Computed values

Formula & Space group & System & Method & Remark & Result \\
\hline
Ag2ScGaSe4 & I-4 & - & PBE0 & - & calculated minimum direct band gap 3.170 eV; arithmetic mean of the Voigt and Reuss shear moduli 12.92 GPa; modulus of elasticity (Hill average) 35.79 GPa; elastic constant C11 62.02 GPa; elastic constant C12 45.40 GPa; elastic constant C13 46.82 GPa \\
RuCuZnGa & Pmmm & - & r2SCAN & - & average Bader charge of Ru -0.59 e; average Bader charge of Cu -0.09 e; average Bader charge of Zn 0.31 e; average Bader charge of Ga 0.37 e \\
Cu3Bi4SrO12 & Im-3 & - & r2SCAN & - & log-log slope of magnetic moment versus volume -0.98; bulk modulus 147 GPa \\
Ir5RuMg2B2 & P4/mbm & - & r2SCAN & - & atomic volume 13 Å^3/atom \\
PdMg4Ba & Pmma & - & SG4 & - & density of states N(E) averaged over approximately EF ± 0.4 eV 0.606 states/eV per atom \\
Pt8Ce & I4/mmm & - & r2SCAN & - & atomic volume 16 Å^3/atom \\
CuRuY & Imma & - & r2SCAN & - & shear modulus 47.4 GPa; Young's modulus 128 GPa; Poisson's ratio (μ) 0.35; mass per unit volume 8.27 g/cm³; bulk modulus 136 GPa; universal anisotropy index A^U 0.64 \\
CuBaTe2O7 & Ama2 & - & r2SCAN & - & dν/dP of the highest-wavenumber mode 4.8 cm-1/GPa; −d ln ω_max/d ln V 0.49; lowest mode Grüneisen constant from 50 cm-1 upwards 0.2; bulk modulus of elasticity 80 GPa \\
ZnFe4Hf & F-43m & - & r2SCAN & - & optical dielectric constant (real part, 633 nm) -1.1; absorptive part ε2 of the complex permittivity for 633 nm light 18 \\
ZrNbSe2Te2 & P2/m & neutral Te vacancy, 24-atom cell & r2SCAN+D3(BJ) & - & density of states N(E) averaged over approximately EF ± 0.4 eV 0.505 states/eV per atom \\
AlNiCoTa & P3m1 & 3 + 3 superlattice & PBEsol & - & density of states N(E) averaged over approximately EF ± 0.4 eV 0.643 states/eV per atom; spin polarization near the Fermi level -3.18 %; arithmetic mean of the Voigt and Reuss shear moduli 74.56 GPa; modulus of elasticity (Hill average) 200.3 GPa; max. atomic spin moment ms 0.907 μB; Hill-averaged Poisson ratio 0.343 \\
BaAg2Se2 & I41/amd & - & r2SCAN & - & calculated energy gap 2.3 eV \\
ZrSnS3 & Pnma & S on Sn's site & r2SCAN+rVV10 with HSE06 band edges & further charges may be stable & ZPL of the conduction-band-to-defect transition (initial charge state +2) 1.12 eV; relaxation energy for electron capture in charge state +2 0.67 eV; mean phonon energy of the q → q − 1 electron-capture transition with q = +2 21 meV; classical barrier for nonradiative electron capture in the +2 charge state 0.07 eV \\
AgC3N2H6S & P-1 & - & HSE06 & - & calculated Eg (monolayer) 4.34 eV \\
NaBiS2 & C2/m & neutral Bi vacancy, Bi-rich & r2SCAN+rVV10 & - & formation energy E_f 3.2 eV \\
Ga6RuNi5 & Cmmm & - & r2SCAN & - & atomic volume 12 Å^3/atom \\
C6H14O2S2 & P-1 & - & r2SCAN+rVV10 & - & stiffness coefficient c44 11.6 GPa; stiffness coefficient c55 6.3 GPa; stiffness coefficient c66 8.5 GPa; stiffness coefficient c14 -3.9 GPa; stiffness coefficient c15 1.0 GPa; stiffness coefficient c16 -0.7 GPa \\
WPb2CaO6 & P21/c & - & r2SCAN & - & principal EFG component Vzz at the Ca site 0.53 ×10²¹ V/m²; asymmetry parameter of the electric field gradient at Ca 0.74; Ca quadrupolar coupling magnitude 0.523 MHz; highest zero-field quadrupole resonance frequency of the Ca nuclei 0.106 MHz; principal EFG component Vzz at the Pb site -12.2 ×10²¹ V/m²; asymmetry parameter of the electric field gradient at Pb 0.46 \\
spinel Al5CuS8 & - & - & r2SCAN+rVV10 & - & atomic volume 17 Å^3/atom \\
L12 AgPd3 & - & - & LDA+SOC & - & calculated energy gap 0.0 eV \\
MoP(0001)/rhombohedral GeTe(11-20) interface & - & - & r2SCAN+rVV10 with HSE06 band edges & this method failed a lab check: a barrier's change between two metals on one substrate & n-type SBH 0.149 eV \\
Fe2Ta4N & Fd-3m & - & r2SCAN & - & Ta–N nearest-neighbor distance 2.17 Å; Ta–Fe nearest-neighbor distance 2.51 Å \\
NbCsF6 & R-3 & - & r2SCAN shifted to the HSE06 gap & - & photon energy hν at the 1 per micron onset of direct absorption 7.71 eV; calculated energy difference ΔE (absorption onset minus band gap) 0.04 eV; photon energy hν at the 10 per micron onset of direct absorption 8.05 eV; absorption coefficient at 589 nm from direct transitions 0.00 per μm; ideal PCE at 0.5 μm absorber thickness (direct transitions only) 0.0 % \\
PdPt2Co & R-3m & - & WC & - & density of states N(E) averaged over approximately EF ± 0.2 eV 1.061 states/eV per atom; average vF 4.004 10⁵ m/s; spin polarization near the Fermi level -33.55 %; max. atomic spin moment ms 1.975 μB \\
Ca2Mg(PO4)2·2H2O & P-1 & at 300 K & r2SCAN & - & median mean free path Λ of thermal energy carriers 15 nm; median heat-carrier speed 3.7 km/s; median relaxation time of heat-carrying phonons 4.0 ps \\
Al2TeS2 & I41md & - & full matrix elements in PBEsol, on HSE06's bands & - & μh from full matrix elements 3 cm² V⁻¹ s⁻¹ \\
VPrO3 & P21/c & - & r2SCAN+U & - & B/G 2.33; longitudinal speed of sound 6.59 km/s; transverse wave speed cT 3.44 km/s; Debye sound velocity vD 3.85 km/s; ΘD 500 K; minimum phonon thermal conductivity 1.4 W/mK \\
Cd4BeSe3Te2 & Imm2 & - & HSE06 & - & maximum first-shell Te–neighbour separation r_max 2.804 Å \\
Sr2MgPt4Al3 & P-4m2 & - & r2SCAN & - & optical dielectric constant (real part, 633 nm) -10; absorptive part ε2 of the complex permittivity for 633 nm light 15 \\
LuTeO3F & P21/m & - & r2SCAN & - & electron band mass 1.50 m_0 \\
CoRh2Ge4 & C2/m & - & r2SCAN & - & ΔHf -0.3 eV atom⁻¹ \\
TiVIn2 & P4/mmm & - & r2SCAN & - & average on-site plus induced spin moment μs per V 2.23 μB \\